Computed values

ordered Sn0.5Ge0.5Se2 in P-42c, tetragonal (at a temperature of 600 K) was studied in r2SCAN+rVV10, where its κph equals 0.82 W/(m K), its lattice thermal conductivity κ_pure of isotopically pure material equals 0.83 W/(m K), its lattice thermal conductivity including grain-boundary scattering (100 nm grains) equals 0.72 W/(m K), its lattice contribution to the thermal diffusivity equals 0.57 mm²/s, its volumetric heat capacity at constant volume equals 1.43 MJ/(m³ K) and its heat-capacity-weighted anharmonic linewidth (% of frequency) equals 3.4.

HfNCl on In2Se3-tet was studied in r2SCAN+rVV10 with HSE06 band edges, where its CBM of HfNCl relative to In2Se3-tet equals -0.122 eV.

Within r2SCAN + SOC, n-type conduction in ζ-divanadium pentoxide is found to have a thermoelectric power (TEP) at 900 K with doping of 1e+18 per cubic centimetre of -715 uV/K, a thermoelectric power (TEP) at 900 K with doping of 1e+19 per cubic centimetre of -517 uV/K, a thermoelectric power (TEP) at 900 K with doping of 1e+20 per cubic centimetre of -318 uV/K and a thermoelectric power (TEP) at 900 K with doping of 1e+21 per cubic centimetre of -120 uV/K.

Sc4Hf2Al3N3 in C2/c, monoclinic was studied in DFT (r2SCAN), where its main component Vzz of the EFG tensor at Hf equals 5.31 ×10²¹ V/m², its EFG asymmetry (Hf) equals 0.38, its size of the Hf NMR quadrupolar coupling CQ equals 432 MHz and its Hf NQR frequency ν_NQR (highest line) equals 91.3 MHz.

Within perturbation theory (r2SCAN), ZnAs2Cl2 in R-3m, rhombohedral (temperature: 900, bands: hse06, carriers: electrons, doping: 19) is found to have an ε∞ used in AMSET of 5.9.

Within DFT (r2SCAN), Sc5PdAl4 in P4/mmm, tetragonal is found to have a Re εr at 633 nm wavelength of -2.1 and an imaginary part of the dielectric function at 633 nm of 26.

AgCuZnSnTe4 in I-4, tetragonal was studied in r2SCAN+rVV10, where its bulk modulus equals 50 GPa.

Within BLYP, Ti3Au in Pm-3m, cubic (same cell size and shape as Ti3Cu) is found to have a lowest zone-center optical phonon frequency (negative if imaginary) of 144.5 cm-1.

ScMn2CP in Cmcm, orthorhombic was studied in DFT (r2SCAN), where its size of the Mn NMR quadrupolar coupling CQ equals 25.2 MHz, its Mn NQR frequency ν_NQR (highest line) equals 7.15 MHz, its main component Vzz of the EFG tensor at C equals -2.40 ×10²¹ V/m², its EFG asymmetry (C) equals 0.11, its main component Vzz of the EFG tensor at P equals 2.38 ×10²¹ V/m² and its EFG asymmetry (P) equals 0.38.

Within r2SCAN+rVV10 shifted to the HSE06 gap, C12H11N3OS in P-1 is found to have a n(589 nm) at 17° from the a axis of 1.63, a principal refractive index at 589 nm (37° from b) of 1.98 and a refractive index at 589 nm at 51° to the c axis of 2.33.

Within DFT (r2SCAN), LuRuGe in Pnma is found to have an intensity reflection coefficient at 450 nm of 45 %, an intensity reflection coefficient at 550 nm of 48 %, an intensity reflection coefficient at 633 nm of 49 % and an intensity reflection coefficient at 650 nm of 50 %.

Within r2SCAN with HSE06 band edges, C on P's site in CdZnGe2P4 in I-4 (in the growth that favours it most) is found to have a defect formation enthalpy with the Fermi energy at midgap of 2.13 eV.

ordered ZnSn0.5Si0.5As2 in I-42m, tetragonal (biaxially strained by +0.8% in the (001) plane) was studied in DFT (PBEsol), where its lowest zone-center optical phonon frequency (negative if imaginary) equals 64.16 cm-1.

Within r2SCAN+rVV10 shifted to the HSE06 gap, Ho2CdS4 in Fd-3m is found to have a direct optical absorption coefficient α at λ = 589 nm of 0.48 per μm and a maximum theoretical PV efficiency for a 0.5-micrometer-thick absorber (direct absorption only) of 12.6 %.

Within DFT (r2SCAN), CuAu4Zn2Ge in R-3m, rhombohedral is found to have a 11 component of the elastic stiffness tensor in Voigt notation of 166 GPa, a 12 component of the elastic stiffness tensor in Voigt notation of 122 GPa, a 13 component of the elastic stiffness tensor in Voigt notation of 95.6 GPa, a 33 component of the elastic stiffness tensor in Voigt notation of 103 GPa, a 44 component of the elastic stiffness tensor in Voigt notation of 11.6 GPa and a 14 component of the elastic stiffness tensor in Voigt notation of -16.0 GPa.

Rb2MoOF5 in I4mm, tetragonal was studied in r2SCAN+U, where its average partial charge on rubidium by Bader partitioning equals 0.92 e, its average partial charge on molybdenum by Bader partitioning equals 2.78 e, its average partial charge on oxygen by Bader partitioning equals -0.92 e and its average partial charge on fluorine by Bader partitioning equals -0.74 e.